First-principles data

Formula & Space group & Theory & Conventional cell volume (Z = 2) [Å³] & Volume per atom [Å³] \\
\hline
tetragonal Ba2LaF8 & I4/mmm, tetragonal & DFT (r2SCAN) & 340.1 & 15.46 \\